r²SCAN gives rhombohedral Ti3RuTe6 (space group R-3) a cell volume per atom of 24.4 Å³/atom.